First-principles data

Q: What does PBEsol+DMFT give for orthorhombic Ge₂Ru (Pnnm) (on the lattice of PtGe2)?
A: The electronic heat capacity coefficient γ is 0.534 mJ/(mol K²).

Task: estimate the r²SCAN result for monoclinic ErFMoO₄ (P2₁/c).
Answer: vibrational entropy (50 K) 11.9 J/(mol K), vibrational entropy (100 K) 42.0 J/(mol K), vibrational entropy (200 K) 102.9 J/(mol K), vibrational entropy (298 K) 151.2 J/(mol K), vibrational entropy (600 K) 255.5 J/(mol K) and vibrational entropy (1000 K) 339.5 J/(mol K)